tetragonal MgCoSn4 [P4/mmm] / r²SCAN / plasma frequency 4.45 eV / rms Fermi velocity 6.02 ×10⁵ m/s / resistivity times mean free path 16.3 ×10⁻¹⁶ Ω m² / lowest plasma frequency 3.89 eV / highest plasma frequency 4.70 eV / resistivity times mean free path along best axis 14.9 ×10⁻¹⁶ Ω m²
monoclinic TlIn3S5(010) [C2/m], TlIn3S5 termination above TlIn3S5 / r²SCAN / outer atoms move out from slab middle (Tl) 0.36 Å
fcc Au (111)/marcasite-type NiSb2 (010) interface / r2SCAN+rVV10 / work of separation 1.60 J/m² / shortest distance across 2.65 Å / contact potential 0.516 eV
tetragonal zircon BVO [I41/amd], H interstitial / DD-RSH-CAM (remark: further charges may be stable) / transition level above valence band (+1/0) 2.20 eV / transition level below conduction band (+1/0) 2.48 eV
CaZr2N3 [P-3m1] / r²SCAN / contrast of the reflectance between polarisations at 633 nm 32 points / mean ε2 of the transitions between bands from 800 to 2500 nm 10.7 / mean absorption of a small sphere in water from 700 to 1350 nm 22.5 μm² per μm³ / mean absorption of a small sphere in water from 400 to 700 nm 13.6 μm² per μm³
tetragonal Ti4Ag3 [I4/mmm] / r²SCAN / states at the Fermi level 0.51 per eV per atom
orthorhombic Ca2Au3Ga5 [Cmc21] / r²SCAN / formation energy -0.57 eV/atom
gallium antimonide, missing Sb atom adjacent to Si substituting for Sb / HSE06 (remark: Si_Sb–v_Sb(-2) can rearrange into a lower defect; the host may rearrange around Si_Sb–v_Sb(-2); Si_Sb–v_Sb can rearrange into a lower defect) / net spin moment (charge -2) 0 μB
rhombohedral MgZn4SSe4 [R3m], at 1.5 GPa / r²SCAN / lowest optical phonon at the zone centre (negative if imaginary) 34.39 cm⁻¹ / mean electronic relative permittivity 5.731 / long-wavelength refractive index (mean over directions) 2.394 / birefringence (extraordinary less ordinary index) -0.028
SnB4O7 [Pmn21], C on O's site, site 4b at 0.22 0.87 0.27, in the growth that favours it most / r2SCAN with HSE06 band edges (remark: further charges may be stable) / formation energy with Fermi level in mid gap 3.42 eV
monoclinic (H3O)2SiF6·2H2O [P21/c] / r2SCAN with spin–orbit coupling / valence spin splitting 0.00 meV / valence spin splitting coefficient α 0.00 eV Å / conduction spin splitting 0.00 meV / conduction spin splitting coefficient α 0.00 eV Å
tetragonal Rb2CdF2I2 [I4/mmm], -1.5% biaxial strain in the (001) plane / HSE06 / calculated band gap 3.61 eV
LaW4O12 [Im-3m] / r2SCAN+U / hydrostatic bulk modulus 243 GPa
monoclinic Ta6O [C2/m] / HSE12s+SOC / density of states within about 0.2 eV of the Fermi level 0.424 states/eV per atom
tetragonal CsRbLi2Te2 [P4mm] / AM05 / static dielectric constant 9.1
ThRu3B2 [P6/mmm] / r²SCAN / absorption of a small sphere in water (400 to 700 nm) 11 μm²/μm³ / absorption of a small sphere in water (700 to 1350 nm) 5.5 μm²/μm³
P-4m2 Si3Ge(210) [diamond structure (310)] on C2/m MgMoO4(110) / r2SCAN+rVV10 / shortest distance across 1.71 Å
tetragonal Ti2CrIn [P4/mmm] / r²SCAN / mean Bader charge (Ti) 0.93 e / mean Bader charge (Cr) -0.95 e / mean Bader charge (In) -0.91 e
tetragonal La2YNi2 [P4/mbm] / r²SCAN / absorption of a small sphere in water (400 to 700 nm) 15 μm²/μm³ / absorption of a small sphere in water (700 to 1350 nm) 4.3 μm²/μm³
monoclinic Y4N2Te2Se [C2/m] / r2SCAN with spin–orbit coupling (remark: The undoped crystal's own electrons and holes change the coefficient by 10 μV/K or more up to 10¹⁸ per cm³ at 600 K and up to 10¹⁹ at 900 K, and the second set's often at heavier doping and lower temperature too. Those values hang on the gap, and on giving electrons and holes the same relaxation time. r2SCAN usually makes a gap too narrow. HSE06 gives these bands a gap of 1.05 eV) / undoped Seebeck coefficient (best conducting, 600 K) 134 μV/K / undoped Seebeck coefficient (best conducting, 900 K) 69 μV/K / undoped Seebeck coefficient (second, 600 K) 342 μV/K / undoped Seebeck coefficient (second, 900 K) 329 μV/K / undoped Seebeck coefficient (third, 600 K) 457 μV/K / undoped Seebeck coefficient (third, 900 K) 414 μV/K
LiH2PO3 [Pna21] / r²SCAN / electrons per atom (filled shells, H 1s) 0.7 / band centre from the valence band top (filled shells, H 1s) -4.28 eV / electrons per atom (filled shells, P 3p) 1.5 / band centre from the valence band top (filled shells, P 3p) -4.74 eV / electrons per atom (filled shells, O 2p) 5.1 / band centre from the valence band top (filled shells, O 2p) -2.25 eV
tetragonal La2MgCu3Zn4 [P-4m2] / r²SCAN / states at the Fermi level per eV per atom of its element (La 5d) 1.34 / states at the Fermi level per eV per atom of its element (La 4f) 0.14 / states at the Fermi level per eV per atom of its element (Cu 3d) 0.093 / states at the Fermi level per eV per atom of its element (Zn 3d) 0.010
orthorhombic ZrTi2O [Cmmm] / r²SCAN / phonon-limited resistivity at 300 K along the best direction in r2SCAN, with any correction for spin-orbit coupling 20.73 μΩ cm
tetragonal bismuth chloride oxide, at 300 K / r2SCAN+rVV10 / cubic forces at classical thermal displacements percent of harmonic 14 / four phonon percent of heat carrying phonons scattering 9 / tunnelling percent of conductivity 4
cubic Ni3PtO [Pm-3m] / r²SCAN / reflectance (450 nm) 49 % / reflectance (550 nm) 57 % / reflectance (633 nm) 60 % / reflectance (650 nm) 61 %
cubic NaPb2IO6 [Fm-3m] / HSE06 / calculated least direct gap 4.27 eV / calculated band gap with spin-orbit coupling 3.86 eV / calculated least direct gap with spin-orbit coupling 3.86 eV
triclinic C14H14N4O6 [P-1], +3% uniaxial strain along [100], other dimensions held / HSE06+D3(BJ) / calculated band gap 3.52 eV
P2O5 [Fdd2], at 300 K / r²SCAN / cubic forces at classical thermal displacements percent of harmonic 13
orthorhombic Cs2MoBr5Cl [Fmm2] / r2SCAN+U+rVV10 / energy above hull 2 meV/atom / density 4.43 g/cm³
AgAl5Se8 [P-42m] / HSE06 / calculated least direct gap 2.58 eV
Rh4AgZnGa2 [P4/mmm] / r²SCAN / plasma frequency 5.68 eV / rms Fermi velocity 5.95 ×10⁵ m/s / resistivity times mean free path 9.89 ×10⁻¹⁶ Ω m² / lowest plasma frequency 5.58 eV / highest plasma frequency 5.73 eV / resistivity times mean free path along best axis 9.63 ×10⁻¹⁶ Ω m²
tetragonal BaLa4Ag5 [P4/mmm] / r²SCAN / magnetic moment 0.00 μB/atom